Within PBEsol, the (010) face of PtK2Sb2 in Cmcm, No. 63 (film 14.5 angstroms in thickness) is found to have a surface electron affinity (EA) of 2.26 eV.
Within r2SCAN+rVV10, the (011) face of AgLaBaS3 in Cmcm, No. 63 (Ag-terminated, with S beneath, from the bulk band edges) is found to have a surface electron affinity (EA) of 3.59 eV.